Simulation summary

When a configurationally random alloy of Ti0.5Hf0.5P2 (Pnma, no. 62) is calculated with r²SCAN, the ⟨d_NN(Ti–P)⟩ is 2.63 Å and the ⟨d_NN(Hf–P)⟩ is 2.68 Å.

When a configurationally random alloy of Sc0.5Y0.5VO4 (I4_1/amd, no. 141) is calculated with r²SCAN, the ⟨d_NN(Sc–O)⟩ is 2.27 Å and the ⟨d_NN(Y–O)⟩ is 2.35 Å.